- In2N3P3Sc3Y in #12: MACE-MPA-0 (machine-learned potential) volume of the conventional unit cell 423.2 Å³, number of formula units Z 2, volume per atom 17.63 Å³
- Sr2HfZrO6 in Fm-3m: PBE volume of the conventional unit cell 574.5 Å³, number of formula units Z 4
- cubic perovskite BaGeO3: rigid-ion Morse (force field) volume of the conventional unit cell 60.04 Å³, number of atoms in the cell 5, volume per atom 12.01 Å³
- Ca3InP4Ru in #8: r2SCAN volume of the conventional unit cell 2348 Å³, number of atoms in the cell 108, volume per atom 21.74 Å³